Computed values

BL Nb$_2$PdSe$_6$ | r²SCAN+rVV10 | out-of-plane interlayer stiffness 62.7 GPa/nm | shear stiffness 22.1 GPa/nm | z$_{min}$(upper-layer nuclei) − z$_{max}$(lower-layer nuclei) 2.36 Å